Calculated properties

With DFT (r2SCAN), we obtain for Ba4Ti3O10 (Fmm2, No. 42) (T/K = 300) a cubic-to-harmonic force ratio in percent at classical thermal displacements of 15, a % of heat-carrying phonon scattering from 4ph processes of 7 and a 100 × κC/(κP + κC) of 16.

Calculations on Ac4O2S3F2 (P-3m1, No. 164) (T/K = 600) with DFT (r2SCAN) yield a cubic-to-harmonic force ratio in percent at classical thermal displacements of 21, a % of heat-carrying phonon scattering from 4ph processes of 9 and a 100 × κC/(κP + κC) of 9.

Calculations on double perovskite NaLa2RuO6 (T/K = 300) with DFT (r2SCAN) yield a cubic-to-harmonic force ratio in percent at classical thermal displacements of 16, a % of heat-carrying phonon scattering from 4ph processes of 7 and a 100 × κC/(κP + κC) of 11.

With DFT (r2SCAN), we obtain for LaFeAsO (P4/nmm) (at 600 K) a cubic-to-harmonic force ratio in percent at classical thermal displacements of 24, a % of heat-carrying phonon scattering from 4ph processes of 21 and a 100 × κC/(κP + κC) of 2.

Calculations on SrCa2N2 (P-3m1, No. 164) (T/K = 300) with DFT (r2SCAN) yield a cubic-to-harmonic force ratio in percent at classical thermal displacements of 17, a % of heat-carrying phonon scattering from 4ph processes of 28 and a 100 × κC/(κP + κC) of 11.

With DFT (r2SCAN), we obtain for Ni2Si (Pnma, No. 62) (T/K = 600) a cubic-to-harmonic force ratio in percent at classical thermal displacements of 26, a % of heat-carrying phonon scattering from 4ph processes of 15 and a 100 × κC/(κP + κC) of 20.

With DFT (r2SCAN), we obtain for Hf3ZrO8 (P-1, No. 2) (T/K = 300) a cubic-to-harmonic force ratio in percent at classical thermal displacements of 12, a % of heat-carrying phonon scattering from 4ph processes of 3 and a 100 × κC/(κP + κC) of 6.

Calculations on WMo (Fd-3m, No. 227) (T/K = 300) with DFT (r2SCAN) yield a cubic-to-harmonic force ratio in percent at classical thermal displacements of 8, a % of heat-carrying phonon scattering from 4ph processes of 5 and a 100 × κC/(κP + κC) of 0.00.

With DFT (r2SCAN), we obtain for stannite-type Cu2MnSnSe4 (T/K = 300) a cubic-to-harmonic force ratio in percent at classical thermal displacements of 23, a % of heat-carrying phonon scattering from 4ph processes of 18 and a 100 × κC/(κP + κC) of 2.

With DFT (r2SCAN), we obtain for Ba2CaWO6 (C2/m, No. 12) (T/K = 300) a cubic-to-harmonic force ratio in percent at classical thermal displacements of 16, a % of heat-carrying phonon scattering from 4ph processes of 26 and a 100 × κC/(κP + κC) of 27.

Calculations on Rb2PdP2 (Cmcm, No. 63) (T/K = 300) with r²SCAN+rVV10 yield a cubic-to-harmonic force ratio in percent at classical thermal displacements of 22, a % of heat-carrying phonon scattering from 4ph processes of 16 and a 100 × κC/(κP + κC) of 8.

Calculations on NiIn2Se4 (P1, No. 1) (T/K = 600) with r²SCAN+rVV10 yield a cubic-to-harmonic force ratio in percent at classical thermal displacements of 30, a % of heat-carrying phonon scattering from 4ph processes of 18 and a 100 × κC/(κP + κC) of 12.

With r²SCAN+U, we obtain for Ag2CuFeO4 (P2/m) (at 600 K) a cubic-to-harmonic force ratio in percent at classical thermal displacements of 26, a % of heat-carrying phonon scattering from 4ph processes of 22 and a 100 × κC/(κP + κC) of 4.

With DFT (r2SCAN), we obtain for Y4C7 (P21/c, No. 14) (T/K = 600) a cubic-to-harmonic force ratio in percent at classical thermal displacements of 22, a % of heat-carrying phonon scattering from 4ph processes of 12 and a 100 × κC/(κP + κC) of 12.

With DFT (r2SCAN), we obtain for CaAu2F8 (I422, No. 97) (T/K = 300) a cubic-to-harmonic force ratio in percent at classical thermal displacements of 17, a % of heat-carrying phonon scattering from 4ph processes of 12 and a 100 × κC/(κP + κC) of 9.

Calculations on Mg3Al2Si3O12 (Ia-3d) (at 600 K) with DFT (r2SCAN) yield a cubic-to-harmonic force ratio in percent at classical thermal displacements of 17, a % of heat-carrying phonon scattering from 4ph processes of 16 and a 100 × κC/(κP + κC) of 74.

Calculations on Nd3Au3Bi4 (I-43d, No. 220) (T/K = 600) with r²SCAN+rVV10 yield a cubic-to-harmonic force ratio in percent at classical thermal displacements of 28, a % of heat-carrying phonon scattering from 4ph processes of 8 and a 100 × κC/(κP + κC) of 19.

With DFT (r2SCAN), we obtain for Ni3PdSi4 (P21/m, No. 11) (T/K = 300) a cubic-to-harmonic force ratio in percent at classical thermal displacements of 18, a % of heat-carrying phonon scattering from 4ph processes of 3 and a 100 × κC/(κP + κC) of 4.

Calculations on orthorhombic La(CO3)(OH) (P212121, No. 19) (T/K = 300) with DFT (r2SCAN) yield a cubic-to-harmonic force ratio in percent at classical thermal displacements of 14.

Calculations on Hg2SnSiP4 (I-4) (at 300 K) with DFT (r2SCAN) yield a cubic-to-harmonic force ratio in percent at classical thermal displacements of 18, a % of heat-carrying phonon scattering from 4ph processes of 25 and a 100 × κC/(κP + κC) of 3.

With DFT (r2SCAN), we obtain for BaAs2O6 (P-31m, No. 162) (T/K = 600) a cubic-to-harmonic force ratio in percent at classical thermal displacements of 16, a % of heat-carrying phonon scattering from 4ph processes of 8 and a 100 × κC/(κP + κC) of 7.

With r²SCAN+U, we obtain for Y2MnCrO6 (P21/c, No. 14) (T/K = 300) a cubic-to-harmonic force ratio in percent at classical thermal displacements of 13, a % of heat-carrying phonon scattering from 4ph processes of 5 and a 100 × κC/(κP + κC) of 6.

Calculations on BaCaAl4O8 (Imm2, No. 44) (T/K = 300) with DFT (r2SCAN) yield a cubic-to-harmonic force ratio in percent at classical thermal displacements of 15, a % of heat-carrying phonon scattering from 4ph processes of 8 and a 100 × κC/(κP + κC) of 9.

With r²SCAN+U, we obtain for Mg2FeTeO6 (P1, No. 1) (T/K = 600) a cubic-to-harmonic force ratio in percent at classical thermal displacements of 21, a % of heat-carrying phonon scattering from 4ph processes of 8 and a 100 × κC/(κP + κC) of 13.

Calculations on TlSbP2S6 (P21, No. 4) (T/K = 300) with r²SCAN+rVV10 yield a cubic-to-harmonic force ratio in percent at classical thermal displacements of 16, a % of heat-carrying phonon scattering from 4ph processes of 14 and a 100 × κC/(κP + κC) of 21.

Calculations on SmBi2O4Cl (P4/mmm) (at 600 K) with DFT (r2SCAN) yield a cubic-to-harmonic force ratio in percent at classical thermal displacements of 21, a % of heat-carrying phonon scattering from 4ph processes of 16 and a 100 × κC/(κP + κC) of 11.

With DFT (r2SCAN), we obtain for RbSr4(BO3)3 (Ama2, No. 40) (T/K = 600) a cubic-to-harmonic force ratio in percent at classical thermal displacements of 21, a % of heat-carrying phonon scattering from 4ph processes of 21 and a 100 × κC/(κP + κC) of 52.

With r²SCAN+U, we obtain for BaMn(AsO4)2 (C2/m) (at 300 K) a cubic-to-harmonic force ratio in percent at classical thermal displacements of 15, a % of heat-carrying phonon scattering from 4ph processes of 20 and a 100 × κC/(κP + κC) of 13.

Calculations on CrSbSe3 (Pnma, No. 62) (T/K = 300) with r²SCAN+rVV10 yield a cubic-to-harmonic force ratio in percent at classical thermal displacements of 18, a % of heat-carrying phonon scattering from 4ph processes of 12 and a 100 × κC/(κP + κC) of 4.

Calculations on YSAG (Y3Sc2Al3O12) (T/K = 600) with DFT (r2SCAN) yield a cubic-to-harmonic force ratio in percent at classical thermal displacements of 19, a % of heat-carrying phonon scattering from 4ph processes of 7 and a 100 × κC/(κP + κC) of 36.

With r²SCAN+U, we obtain for MgCoTeO6 (P-31c, No. 163) (T/K = 300) a cubic-to-harmonic force ratio in percent at classical thermal displacements of 14, a % of heat-carrying phonon scattering from 4ph processes of 2 and a 100 × κC/(κP + κC) of 4.

Calculations on TiAt2 (P-3m1, No. 164) (T/K = 300) with r²SCAN+rVV10 yield a cubic-to-harmonic force ratio in percent at classical thermal displacements of 23, a % of heat-carrying phonon scattering from 4ph processes of 18 and a 100 × κC/(κP + κC) of 1.